Computed values

* B1 Ca1 Ru2 Sn2 (P4/mmm): r2SCAN states at Fermi level with spin-orbit coupling 0.32 per eV per atom
* MgAl2O4 spinel (Fd-3m), -1.5% biaxial strain in the (110) plane, other dimensions held: TASK hole mass (harmonic mean over directions) 2.142 m_e
* KIn2CrF6 (Pnnm): r2SCAN+U electron density of states mass 0.94 m_e, effective density of conduction states at 300 K 2.3e+19 per cm³, distance to the next conduction band of its spin 0.00 eV, distance to the conduction bottom of the other spin 0.53 eV, hole mass 3.3 m_e, hole density of states mass 2.3 m_e
* As1 Cl6 K2 Rb1 (R3): r2SCAN+rVV10 electrons per atom (filled shells, Rb 4p) 6.0, band centre from the valence band top (filled shells, Rb 4p) -9.17 eV, electrons per atom (filled shells, K 3p) 6.0, band centre from the valence band top (filled shells, K 3p) -11.96 eV, electrons per atom (filled shells, As 4s) 2.0, band centre from the valence band top (filled shells, As 4s) -8.84 eV
* cobalt monosilicide (111) on top of Ba4Ta2O9(0001): r2SCAN+rVV10 (remark: this method failed a lab check: work of separation) work of separation 0.940 J/m²
* Al3 Ti1 Y2 (R-3m): r2SCAN largest spin moment within a sphere 0.69 μB
* Ag4 In1 Mg1 (C2/m): r2SCAN permittivity at 633 nm (ε1) -13, permittivity at 633 nm (ε2) 10
* As1 Cr4 S4 Zn1 (P3m1): r2SCAN (remark: the magnetic order is undecided) net moment 0.00 μB/atom
* Ag1 F6 Sr2 (Cmce): r2SCAN mean Bader charge (Ag) 1.25 e, mean Bader charge (Sr) 1.73 e, mean Bader charge (F) -0.79 e
* Ag2 Ba1 S2 Se2 Sn1 (10-1) surface (C2), SeS termination above Ag: r2SCAN+rVV10 outer atoms move out from slab middle (S) -0.02 Å, outer atoms move out from slab middle (Se) 0.06 Å
* Ga1 In1 Li1 Na1 S4 (P1): MACE-MPA-0 (machine-learned potential) shear modulus (Hill average) 11.70 GPa, Young's modulus (Hill average) 31.04 GPa, highest zone-centre vibration of the computed cell 416.4 cm⁻¹, energy relative to the I-4 order 74.72 meV/atom, Poisson's ratio (Hill average) 0.327, longitudinal speed of sound in a polycrystal 3.971 km/s
* Cl1 Sb1 Se2 Sr4 (I4/mmm): r2SCAN+rVV10 calculated least direct gap 1.34 eV, calculated band gap with spin-orbit coupling 1.19 eV
* Cu1 Nb1 Pt1 W1 (Pmm2): optB88-vdW calculated band gap 0.00 eV
* ZrCr2/gallium arsenide (110) metal-semiconductor junction: r2SCAN with HSE06 band edges (remark: this method failed its lab check) electron barrier 0.39 eV, hole barrier 0.84 eV
* KBe2ScCl8 (R-3): r2SCAN+rVV10 energy of formation -2.06 eV/atom
* Cu1 Se2 Ti1 (Cm): r2SCAN bulk modulus 81 GPa